First-principles data

LuTl<sub>3</sub> [Pm-3m]
functional: GGA-PBEsol
volume of the unit cell: 100.1 Å³
number of formula units Z: 1

Ga<sub>4</sub>AsPS<sub>3</sub> [Pca2<sub>1</sub>]
functional: r2SCAN+rVV10
cell volume: 784.1 Å³
number of formula units Z: 4